DFT results

1. AgCs2I6Sc (space group #225): DFT (r2SCAN) volume of the unit cell (Z = 4) 1666 Å³
2. NaO3Ta (space group #161): SevenNet-l3i5+D3(BJ) (machine-learned potential) (remark: doubtful) volume of the unit cell (hexagonal axes, Z = 6) 358.8 Å³
3. Rb4HCl2Br (space group P2/m): PET-OMAD-S+D3(BJ) (machine-learned potential) volume of the unit cell (Z = 1) 263.2 Å³, volume per atom 32.90 Å³
4. RhTa8 (space group #139): DFT (r2SCAN) volume of the unit cell (18 atoms) 314.3 Å³, volume per atom 17.46 Å³
5. Ge3Pd2 (space group #194): PET-OMAD-S (machine-learned potential) volume of the unit cell (Z = 2) 171.9 Å³, volume per atom 17.19 Å³
6. Tl3NpSn2Te6 (space group C2/m): r2SCAN+rVV10 volume of the unit cell (24 atoms) 817.7 Å³
7. BC4CuN4 (space group #215): optB86b-vdW volume of the unit cell 157.4 Å³, number of formula units Z 1
8. Rb6O (space group Cmmm): optB86b-vdW volume of the unit cell (Z = 2) 846.6 Å³, volume per atom 60.47 Å³
9. HfZrPtTe6 (space group Cm): rVV10 volume of the unit cell (18 atoms) 546.7 Å³, volume per atom 30.37 Å³
10. Ru8V (space group #139): PET-OMat-S (machine-learned potential) volume of the unit cell 248.3 Å³, number of formula units Z 2, volume per atom 13.80 Å³
11. LuNaS2 (space group #166): vdW-DF2 volume of the unit cell (hexagonal axes, Z = 3) 275.0 Å³
12. AuZn2Zr (space group #63): PET-OMAD-S (machine-learned potential) volume of the unit cell 263.4 Å³, number of formula units Z 4
13. Cs2H6Mn (space group #225): DFT-PBE volume of the unit cell (36 atoms) 762.7 Å³
14. MgNb2O5 (space group #63): DFT-PBEsol volume of the unit cell 393.3 Å³, number of formula units Z 4
15. Al4CoPt5 (space group #123): DFT (r2SCAN) volume of the unit cell 142.0 Å³, number of formula units Z 1, volume per atom 14.20 Å³
16. Cd4GeS6 (space group #9): PET-OMat-S+D3(BJ) (machine-learned potential) volume of the unit cell (Z = 4) 1025 Å³
17. Al6MgRu5 (space group #71): DFT (r2SCAN) volume of the unit cell (24 atoms) 329.0 Å³, volume per atom 13.71 Å³
18. HgLiNaTe2 (space group #115): PET-MAD-S 1.6 (machine-learned potential) volume of the unit cell 153.1 Å³, number of atoms in the cell 5, volume per atom 30.61 Å³
19. NaRhSe2 (space group P-3m1): PET-OMat-S (machine-learned potential) volume of the unit cell 84.07 Å³, number of atoms in the cell 4
20. V3Mo3Sn2 (space group R32): hybrid DFT (HSE06) volume of the unit cell (hexagonal axes) 370.3 Å³, number of formula units Z 3, volume per atom 15.43 Å³
21. Cl3HgSn (space group #12): r2SCAN+rVV10 volume of the unit cell (Z = 4) 539.0 Å³
22. CoFe3Ni6Pt4 (space group #6): EAM (force field) volume of the unit cell (14 atoms) 168.1 Å³, volume per atom 12.01 Å³
23. La2O7Ti2 (space group #4): DFT (r2SCAN) volume of the unit cell 563.2 Å³, number of formula units Z 4, volume per atom 12.80 Å³
24. Nb2Si4TaW4Zr (space group #38): DFT-PBEsol volume of the unit cell 367.5 Å³, number of atoms in the cell 24
25. Cu3Ir2 (space group #166): DFT (r2SCAN) volume of the unit cell (hexagonal axes, 15 atoms) 192.8 Å³
26. CTaV (space group #157): DFT (r2SCAN) volume of the unit cell (Z = 3) 111.1 Å³
27. GaN6Sc3Y2 (space group #156): DFT-PBEsol volume of the unit cell (12 atoms) 170.0 Å³
28. N4Ta3W (space group #187): r2SCAN-L volume of the unit cell 86.09 Å³, number of atoms in the cell 8, volume per atom 10.76 Å³
29. AsCdIn4Rb2 (space group #99): DFT (r2SCAN) volume of the unit cell (16 atoms) 496.5 Å³
30. rutile NbO2: DFT-PBE volume of the unit cell (Z = 2) 72.01 Å³
31. CN4Zr5 (space group #166): RPBE volume of the unit cell (hexagonal axes) 376.4 Å³, number of formula units Z 3
32. Li2Rh3Ge (space group R-3m): DFT (r2SCAN) volume of the unit cell (hexagonal axes, 18 atoms) 275.4 Å³, volume per atom 15.30 Å³